r2SCAN+rVV10 run on K6EuBr8 (Fm-3m) finished: width of the fully spin-polarized energy window below the VBM = 3.95 eV, fully spin-polarised energy range at the bottom of the conduction band = 0.06 eV